{"compound": "CaPdAl", "space_group": "Imma", "method": "DFT-r2SCAN", "ħω_p [eV]": 5.02, "rms electron group velocity at EF [×10⁵ m/s]": 6.78, "interconnect figure of merit ρλ [×10⁻¹⁶ Ω m²]": 14.0, "smallest principal plasma frequency [eV]": 4.08, "largest principal plasma frequency [eV]": 5.51, "ρ × λ (best axis) [×10⁻¹⁶ Ω m²]": 11.8}
{"compound": "ZrPd5Au6", "space_group": "Immm", "method": "DFT-r2SCAN", "ħω_p [eV]": 3.94, "rms electron group velocity at EF [×10⁵ m/s]": 4.97, "interconnect figure of merit ρλ [×10⁻¹⁶ Ω m²]": 16.8, "smallest principal plasma frequency [eV]": 3.75, "largest principal plasma frequency [eV]": 4.22, "ρ × λ (best axis) [×10⁻¹⁶ Ω m²]": 14.7}
{"compound": "Sc10Sn3Bi3", "space_group": "P-62m", "method": "DFT-r2SCAN", "ħω_p [eV]": 1.55, "rms electron group velocity at EF [×10⁵ m/s]": 1.93, "interconnect figure of merit ρλ [×10⁻¹⁶ Ω m²]": 44.4, "smallest principal plasma frequency [eV]": 1.21, "largest principal plasma frequency [eV]": 2.06, "ρ × λ (best axis) [×10⁻¹⁶ Ω m²]": 26.1}
{"compound": "La3Co2Al3", "space_group": "C2/m", "method": "DFT-r2SCAN", "ħω_p [eV]": 2.38, "rms electron group velocity at EF [×10⁵ m/s]": 3.16, "interconnect figure of merit ρλ [×10⁻¹⁶ Ω m²]": 28.7, "smallest principal plasma frequency [eV]": 1.86, "largest principal plasma frequency [eV]": 2.70, "ρ × λ (best axis) [×10⁻¹⁶ Ω m²]": 22.3}
{"compound": "Cs3PbCe3Te8", "space_group": "R-3m", "method": "r²SCAN+rVV10", "ħω_p [eV]": 0.08, "rms electron group velocity at EF [×10⁵ m/s]": 0.10, "interconnect figure of merit ρλ [×10⁻¹⁶ Ω m²]": 909, "smallest principal plasma frequency [eV]": 0.03, "largest principal plasma frequency [eV]": 0.10, "ρ × λ (best axis) [×10⁻¹⁶ Ω m²]": 613}
{"compound": "Ba2PdGa3Sn4", "space_group": "P-4m2", "method": "DFT-r2SCAN", "ħω_p [eV]": 3.81, "rms electron group velocity at EF [×10⁵ m/s]": 5.87, "interconnect figure of merit ρλ [×10⁻¹⁶ Ω m²]": 24.8, "smallest principal plasma frequency [eV]": 1.43, "largest principal plasma frequency [eV]": 4.55, "ρ × λ (best axis) [×10⁻¹⁶ Ω m²]": 18.1}
{"compound": "BaAu6Si", "space_group": "R-3m", "method": "DFT-r2SCAN", "ħω_p [eV]": 4.77, "rms electron group velocity at EF [×10⁵ m/s]": 7.46, "interconnect figure of merit ρλ [×10⁻¹⁶ Ω m²]": 17.3, "smallest principal plasma frequency [eV]": 3.80, "largest principal plasma frequency [eV]": 5.19, "ρ × λ (best axis) [×10⁻¹⁶ Ω m²]": 15.5}
{"compound": "Tl5Sn3Br12", "space_group": "P-62m", "method": "r²SCAN+rVV10", "ħω_p [eV]": 0.62, "rms electron group velocity at EF [×10⁵ m/s]": 1.24, "interconnect figure of merit ρλ [×10⁻¹⁶ Ω m²]": 170, "smallest principal plasma frequency [eV]": 0.43, "largest principal plasma frequency [eV]": 0.89, "ρ × λ (best axis) [×10⁻¹⁶ Ω m²]": 93.4}